First-principles data

According to r²SCAN, Li4Al3Ge3O12Cl [P-43n] has a constant-volume heat capacity at 50 K of 53 J/(mol K), a constant-volume heat capacity at 100 K of 154 J/(mol K), a constant-volume heat capacity at 200 K of 308 J/(mol K), a constant-volume heat capacity at 298 K of 400 J/(mol K), a constant-volume heat capacity at 600 K of 515 J/(mol K) and a constant-volume heat capacity at 1000 K of 550 J/(mol K).
According to PBEsol+DMFT, FeTi2Si2 [#127] (under biaxial strain of +1% in the (100) plane) has a coefficient of the T-linear term in the electronic heat capacity of 17.575 mJ/(mol K²).
According to PBEsol+DMFT, Ni2AgCu5 [#12] has a coefficient of the T-linear term in the electronic heat capacity of 18.248 mJ/(mol K²).
At the r²SCAN level, Cu4AuAl [#12] shows a formation energy relative to the convex hull of 24 meV per atom, an atomization energy per atom of 3.90 eV/atom, a DOS(EF) of 0.30 per eV per atom, an unrenormalized Sommerfeld coefficient γ0 of 4.20 mJ/(mol K²), a density ρ of 10.19 g cm⁻³ and a ΔHf (incl. SOC) of -0.149 eV/atom.
At the r²SCAN+U level, NiV(PO4)2 [P21/m] shows a lattice vibrational entropy at 100 K of 34 J/(mol K), a lattice vibrational entropy at 200 K of 107 J/(mol K), a lattice vibrational entropy at 298 K of 174 J/(mol K), a lattice vibrational entropy at 600 K of 334 J/(mol K) and a lattice vibrational entropy at 1000 K of 473 J/(mol K).
At the r²SCAN level, LaCuZn [P-62m] shows a formation energy relative to the convex hull of 38 meV per atom, an atomization energy per atom of 3.36 eV/atom, a DOS(EF) of 0.82 per eV per atom, an unrenormalized Sommerfeld coefficient γ0 of 5.79 mJ/(mol K²) and a density ρ of 7.09 g cm⁻³.
At the PBEsol+DMFT level, the (110) TiFe2Al surface [#225] (t_film = 8.1 Å) shows a coefficient of the T-linear term in the electronic heat capacity of 25.952 mJ/(mol K²).
At the harmonic phonons (r²SCAN+U, with PBEsol+U's Born charges) level, VO [#59] (element: O) shows an ω_upper/ω_lower of the lowest-lying phonon gap (r2SCAN+U, 1 if none) of 1.15, an E_ZPE (r²SCAN+U) of 64.6 meV per atom, a lattice vibrational entropy at 298 K from r²SCAN+U harmonic phonons of 34.0 J/(mol K), a phonon heat capacity at 298 K in the harmonic approximation (r2SCAN+U) of 39.2 J/(mol K), an average vibrational frequency of O atoms (r2SCAN+U) of 435 cm⁻¹ and an average O force constant from r2SCAN with a Hubbard U correction of 186 N/m. Experiment gives VO (B1, Fm-3m) a standard entropy of 38.9 J/(mol K) (298 K). Experiment gives VO (Fm-3m) a heat capacity of 45.4 J/(mol K) (298 K).
At the PBEsol+DMFT level, MoAl2 [#123] shows a coefficient of the T-linear term in the electronic heat capacity of 4.362 mJ/(mol K²).
At the r²SCAN, harmonic, at constant volume level, TlPaO3 [#221] shows a Cv (r2SCAN, harmonic, T = 298 K) of 110.5 J/(mol K).
At the r²SCAN+rVV10 level, CuSeF [#12] shows a constant-volume heat capacity at 50 K of 21.0 J/(mol K), a constant-volume heat capacity at 100 K of 44.4 J/(mol K), a constant-volume heat capacity at 200 K of 63.9 J/(mol K), a constant-volume heat capacity at 298 K of 69.3 J/(mol K), a constant-volume heat capacity at 600 K of 73.5 J/(mol K) and a constant-volume heat capacity at 1000 K of 74.4 J/(mol K).
At the r²SCAN level, MnGaSe3 [#62] shows a formation energy relative to the convex hull of 32 meV per atom, an atomization energy per atom of 3.45 eV/atom, a DOS(EF) of 0.25 per eV per atom, an unrenormalized Sommerfeld coefficient γ0 of 3.00 mJ/(mol K²) and a density ρ of 4.89 g cm⁻³.
At the PBEsol+DMFT level, CoRh2Pd2 [#139] shows a coefficient of the T-linear term in the electronic heat capacity of 53.25 mJ/(mol K²).
At the r²SCAN level, BaAgScS3 [P21/m] shows a lattice vibrational entropy at 50 K of 27.6 J/(mol K), a lattice vibrational entropy at 100 K of 75.0 J/(mol K), a lattice vibrational entropy at 200 K of 153.6 J/(mol K), a lattice vibrational entropy at 298 K of 207.6 J/(mol K), a lattice vibrational entropy at 600 K of 309.0 J/(mol K) and a lattice vibrational entropy at 1000 K of 384.6 J/(mol K).
According to r²SCAN, HfCuIn2 [#123] has a formation energy relative to the convex hull of 65 meV per atom, an atomization energy per atom of 3.92 eV/atom, a DOS(EF) of 0.31 per eV per atom, an unrenormalized Sommerfeld coefficient γ0 of 2.96 mJ/(mol K²), a density ρ of 10.28 g cm⁻³ and a ΔHf (incl. SOC) of -0.158 eV/atom.
At the r²SCAN level, NiSn4 [#123] shows a formation energy relative to the convex hull of 88 meV per atom, an atomization energy per atom of 3.54 eV/atom, a DOS(EF) of 0.42 per eV per atom, an unrenormalized Sommerfeld coefficient γ0 of 4.95 mJ/(mol K²), a density ρ of 7.49 g cm⁻³ and a ΔHf (incl. SOC) of 0.008 eV/atom.